When a Ge-for-N substitution (GeN) in rhombohedral KNCO [R3m] (sublattice concentration 1/16) is calculated with GGA-PBEsol, the net spin moment of the cell is 1 μB and the largest spin moment on one atom is 0.088 μB.
We ran r²SCAN on orthorhombic NiCu5Zn2 [Pbam] and found that its unscreened plasma energy of free electrons is 5.96 eV, its least unscreened plasma energy over polarisations is 5.39 eV, its lowest plasmon is 10.76 eV, its plasmonic quality −ε1/ε2 at 633 nm is 0.98, its sunlight absorbed by an opaque piece is 25 % and its daylight through a 10 nm film is 29 %.
When electrons in the conduction band of triclinic BaAg2SiTe3Se [P1] is calculated with HSE06 + spin-orbit coupling, the highest power factor over relaxation time (with a coefficient of at least 100 microvolt per K, 300 K) is 2.6 ×10¹⁰ W/(m K² s), the highest power factor over relaxation time (with a coefficient of at least 100 microvolt per K, 600 K) is 7.0 ×10¹⁰ W/(m K² s) and the highest power factor over relaxation time (with a coefficient of at least 100 microvolt per K, 900 K) is 15 ×10¹⁰ W/(m K² s).
We ran r²SCAN on orthorhombic Cu6Au5Si [Immm] and found that its nearest neighbours (Cu–Si) is 2.40 Å and its nearest neighbours (Cu–Au) is 2.60 Å.
When rhombohedral LaPdCuAl [R3m] is calculated with r²SCAN, the colour CIELAB (L*) is 76, the colour CIELAB (a*) is 6, the colour CIELAB (b*) is 6 and the colour CIELAB (C*) is 9.
We ran HSE on tetragonal CsRb2UF8 [I-4m2] and found that its calculated band gap is 3.40 eV.
When monoclinic RbAgZrSe3 [P21/m] is calculated with r²SCAN+rVV10, the distance to the next valence band is 0.30 eV.
When tetragonal ordered Zr0.5Ti0.5Nb [P4mm] is calculated with r²SCAN, the calculated band gap is 0.00 eV.
When an atomically thin sheet of orthorhombic H2HgNCl [Pmma] (2-layer-thick film) is calculated with r²SCAN+D4+SOC, the cleavage energy is 1.64 J/m2.
When Zn2MnTaO6 [P1] is calculated with r²SCAN+U, the gap slope with pressure is -24.4 meV/GPa, the calculated gap slope with log volume is 4.18 eV, the calculated least direct gap slope with log volume is 4.24 eV, the log moment slope with log volume is 0.29 and the hydrostatic bulk modulus is 171 GPa.
When InF3(01-12) with a HfRu(110) overlayer is calculated with r²SCAN+rVV10 (remark: this method failed a lab check: work of separation), the work of separation is 2.10 J/m².
When orthorhombic TaPtTe5 [Cmcm] is calculated with r²SCAN + spin-orbit coupling (remark: The undoped crystal's own electrons and holes change the coefficient by 10 μV/K or more up to 10²¹ per cm³ at 300 K, up to 10²¹ at 600 K and up to 10²¹ at 900 K, and the second set's often at heavier doping and lower temperature too. Those values, of which some even have their sign reversed, hang on the overlap, and on giving electrons and holes the same relaxation time. r2SCAN can close a real gap), the undoped conductivity over relaxation time (a, 300 K) is 290 ×10¹⁸ per Ω m s, the undoped conductivity over relaxation time (a, 600 K) is 280 ×10¹⁸ per Ω m s, the undoped conductivity over relaxation time (a, 900 K) is 270 ×10¹⁸ per Ω m s, the undoped conductivity over relaxation time (b, 300 K) is 14 ×10¹⁸ per Ω m s, the undoped conductivity over relaxation time (b, 600 K) is 15 ×10¹⁸ per Ω m s and the undoped conductivity over relaxation time (b, 900 K) is 15 ×10¹⁸ per Ω m s.
We ran r²SCAN+rVV10 on orthorhombic Fr2CuCrS4 [Fddd] and found that its states at the Fermi level is 0.49 per eV per atom.
When orthorhombic Tl2BaSnTe4 [Pnma] is calculated with HSE, the calculated band gap is 1.26 eV.
We ran r²SCAN+D3(BJ) on tetragonal CsK4CuO2S [P4/mmm] (remark: doubtful: it includes the strain energy of another functional's geometry) and found that its formation energy is -1.22 eV/atom.
When tetragonal Y4Ag3Al [P4/mmm] is calculated with r²SCAN, the interband ε2 (0.5 eV) is 75, the interband ε2 (0.75 eV) is 48, the interband ε2 (1 eV) is 21, the interband ε2 (1.25 eV) is 19, the interband ε2 (1.5 eV) is 16 and the interband ε2 (2 eV) is 13.
When orthorhombic RbLaTeBr2 [Cmcm] is calculated with HSE, the calculated band gap is 1.78 eV.
When tetragonal SrYNiO4 [I4mm] is calculated with r²SCAN, the formation energy is -2.64 eV/atom.
We ran DFT-LDA on cubic PbPo [F-43m] (remark: without LO-TO splitting) and found that its highest zone-center phonon is 98 cm-1.
We ran r²SCAN+rVV10 on BAs(110) with a ZnTe(110) overlayer and found that its work of separation is 0.80 J/m², its shortest distance across is 2.09 Å and its interface dipole is -0.88 eV.
When SrPdGa [Pbcm] is calculated with r²SCAN, the states at the Fermi level per eV per atom of its element (Sr 4d) is 0.36, the states at the Fermi level per eV per atom of its element (Pd 4d) is 0.13, the states at the Fermi level per eV per atom of its element (Ga 4s) is 0.060 and the states at the Fermi level per eV per atom of its element (Ga 4p) is 0.39.
When tetragonal WCuNi2 [I-4m2] is calculated with r²SCAN, the volume is 11.9 Å³/atom.
We ran r²SCAN on hexagonal H4NiNBr3 [P63] and found that its calculated band gap is 1.81 eV.
We ran r²SCAN on tetragonal Cd4SnSe5 [I4/mmm] and found that its density of states within about 0.2 eV of the Fermi level is 0.120 states/eV per atom.